## La2RuCu (Fm-3m)
r2SCAN meta-GGA results
states at the Fermi level per eV per atom of its element (La 5d): 0.57
states at the Fermi level per eV per atom of its element (La 4f): 0.090
states at the Fermi level per eV per atom of its element (Ru 4d): 0.66
states at the Fermi level per eV per atom of its element (Cu 3d): 0.079

## ordered MgS0.2Se0.8 (I4/mmm), -1.5% isotropic strain within the (001) plane
r2SCAN meta-GGA results
lowest optical phonon at the zone centre (negative if imaginary): 69.74 cm⁻¹
mean electronic relative permittivity: 5.577
long-wavelength refractive index (mean over directions): 2.361
birefringence (extraordinary less ordinary index): 0.009

## FeSnF4 (P-1)
r²SCAN+U results
distance to the next valence band of its spin: 0.06 eV

## CuNi6S8 (R-3)
HSE06 hybrid DFT results
sizes of the largest moments within atomic spheres (Ni): 0.43 μB

## Ca2CoTaO6 (P21/m)
r²SCAN+U results
mean electron mass: 25.00 electron masses

## HgxZn1−xSe (x = 0.5)/AlAs1−xPx (x = 0.1875) heterostructure, (110) orientation, at the in-plane lattice constant of In0.25Ga0.75As
HSE06 with spin–orbit coupling results
hole barrier from the first layer into the second: 0.0367 eV
calculated first layer's gap: 0.827 eV
calculated second layer's gap: 1.89 eV

## Sn3Te (P4/mmm)
r²SCAN+rVV10 results
unscreened plasma energy of free electrons: 6.58 eV
least unscreened plasma energy over polarisations: 6.40 eV
lowest plasmon: 14.58 eV
plasmonic quality −ε1/ε2 at 633 nm: 0.74
sunlight absorbed by an opaque piece: 24 %
daylight through a 10 nm film: 12 %

## TlSrIO6 (P-31c)
r2SCAN meta-GGA results
energy above hull: 0.0 meV/atom
cohesive energy: 3.67 eV/atom
density: 6.22 g/cm³
formation energy with spin-orbit coupling: -1.186 eV/atom

## Hf3SnN2 (P63/mmc)
r2SCAN meta-GGA results
reflectance (450 nm): 60 %
reflectance (550 nm): 62 %
reflectance (633 nm): 64 %
reflectance (650 nm): 65 %

## Nb2MnAu9 (P4/mmm)
r²SCAN+SOC results
net moment: 0.39 μB per atom

## SrHe2TiF6 (Fm-3m)
DFT-LDA results
shear modulus (Hill average): 21.46 GPa
Young's modulus (Hill average): 57.77 GPa
elastic constant C11: 166.1 GPa
elastic constant C12: 10.60 GPa
elastic constant C44: 5.39 GPa

## K2NaGaAs2 (Ibam)
r²SCAN+rVV10 results
binding energy of a hydrogen-like donor: 19.0 meV
orbital radius of a hydrogen-like donor: 33.7 Å
static permittivity that screens a point charge: 11.2

## Cs2UO2Br4 (P21/c), absolute temperature 300 K
r²SCAN+rVV10 results
lattice thermal conductivity: 0.30 W/(m K)
isotopically pure lattice thermal conductivity: 0.30 W/(m K)
lattice thermal conductivity in 100 nm grains: 0.28 W/(m K)
lattice thermal diffusivity: 0.25 mm²/s
isochoric heat capacity: 1.16 MJ/(m³ K)

## Pd13Te2 (P-1)
r2SCAN meta-GGA results
width of the hyperbolic range of photon energy: 0.00 eV
chroma C*: 3.7
lightness L*: 84
redness a*: 0.00
yellowness b*: 4
least plasma energy over polarisations: 2.88 eV

## TaNbRhIr (I-4m2)
r2SCAN meta-GGA results
plasma frequency: 6.87 eV
rms Fermi velocity: 6.48 ×10⁵ m/s
resistivity times mean free path: 7.18 ×10⁻¹⁶ Ω m²
lowest plasma frequency: 5.61 eV
highest plasma frequency: 7.42 eV
resistivity times mean free path along best axis: 6.21 ×10⁻¹⁶ Ω m²

## Ba3In2O6 (I4/mmm), absolute temperature 300 K
r2SCAN meta-GGA results
frequency below which heat is carried (50%): 53 cm-1
frequency below which heat is carried (90%): 356 cm-1